DFT results

Calculations on rhombohedral ordered In₀.₂Ga₀.₄Al₀.₄N (R3m) with PET-OMat-S (machine-learned potential) yield an elastic stiffness coefficient c44 of 80.89 GPa, a Poisson's ratio from the Hill-averaged bulk and shear moduli of 0.254, an empirically estimated Vickers hardness of 14.41 GPa, a speed of sound (longitudinal, polycrystalline) of 7.472 km/s, a transverse wave speed cT in a polycrystalline solid of 4.292 km/s and a Debye temperature from elastic constants of 617.8 K.
With PET-MAD-S 1.6 (machine-learned potential), we obtain for tetragonal TiNbIr₆ (P4/mmm) an elastic stiffness coefficient c44 of 226.4 GPa, a Poisson's ratio from the Hill-averaged bulk and shear moduli of 0.221, a speed of sound (longitudinal, polycrystalline) of 5.320 km/s, a transverse wave speed cT in a polycrystalline solid of 3.184 km/s and a Debye temperature from elastic constants of 429.3 K.
With PET-MAD-S 1.6 (machine-learned potential), we obtain for Ti4ZrC2Se (P-6m2) an elastic stiffness coefficient c44 of 37.53 GPa, a Poisson's ratio from the Hill-averaged bulk and shear moduli of 0.328, a speed of sound (longitudinal, polycrystalline) of 5.964 km/s, a transverse wave speed cT in a polycrystalline solid of 3.019 km/s and a Debye temperature from elastic constants of 411.5 K.
Calculations on cubic Ca₃GeO₅ (P4̄3m) with GGA-PBEsol yield an elastic stiffness coefficient c44 of 46.43 GPa, a Poisson's ratio from the Hill-averaged bulk and shear moduli of 0.361, a speed of sound (longitudinal, polycrystalline) of 6.402 km/s, a transverse wave speed cT in a polycrystalline solid of 2.987 km/s and a Debye temperature from elastic constants of 413.3 K.
Calculations on ScCd2Zn (Fm-3m) with r²SCAN yield an elastic stiffness coefficient c44 of 46.02 GPa, a Poisson's ratio from the Hill-averaged bulk and shear moduli of 0.349, a speed of sound (longitudinal, polycrystalline) of 3.917 km/s, a transverse wave speed cT in a polycrystalline solid of 1.885 km/s and a Debye temperature from elastic constants of 236.1 K.
Calculations on cubic TiPdZnAl (F4̄3m) with GGA-PBEsol yield an elastic stiffness coefficient c44 of 88.12 GPa, a free-carrier plasma energy averaged over all directions of 4.304 eV, a directionally averaged resistivity–mean free path product of 12.65 10⁻¹⁶ Ω m² and a Poisson's ratio from the Hill-averaged bulk and shear moduli of 0.373.
Calculations on Sc3Pt2 (P-3m1) with PET-MAD-S 1.6 (machine-learned potential) yield an elastic stiffness coefficient c44 of 51.38 GPa, a Poisson's ratio from the Hill-averaged bulk and shear moduli of 0.332, a speed of sound (longitudinal, polycrystalline) of 4.356 km/s, a transverse wave speed cT in a polycrystalline solid of 2.187 km/s and a Debye temperature from elastic constants of 267.7 K.
Calculations on Y2Co5P2 (P4/mmm) with PET-OMat-S (machine-learned potential) yield an elastic stiffness coefficient c44 of 86.93 GPa, a Poisson's ratio from the Hill-averaged bulk and shear moduli of 0.238, a speed of sound (longitudinal, polycrystalline) of 5.720 km/s, a transverse wave speed cT in a polycrystalline solid of 3.353 km/s and a Debye temperature from elastic constants of 457.6 K.